Computed values

With r²SCAN+rVV10, we obtain for SrO(100) [Fm-3m] covered by XeF2(101) [I4/mmm] a work of separation of 0.45 J/m², a shortest distance across of 2.56 Å and an interface dipole of 1.32 eV. Calculations on MnZr(BO3)2 (R-3) with r²SCAN+U yield an electron mass (in the ab plane) of 2.9 m_e and an electron mass (along c) of 16 m_e. Calculations on TiSbS3 (Pnma, no. 62) with r²SCAN+rVV10 yield a sizes of spin moments (with spin-orbit coupling, Ti) of 0.70 μB and a net spin moment (with spin-orbit coupling) of 1.00 μB per formula unit. Calculations on Co2B (I4/mcm, no. 140) with r2SCAN meta-GGA yield a mean phonon frequency (Co) of 238 cm-1 and a mean phonon frequency (B) of 472 cm-1.